Simulation summary

With HSE06 + spin-orbit coupling, we obtain for ordered Cd0.75Zn0.25O (Cmmm) a undoped conductivity over relaxation time (600 K) of 0.00098 ×10¹⁸ per Ω m s and a undoped conductivity over relaxation time (900 K) of 0.038 ×10¹⁸ per Ω m s.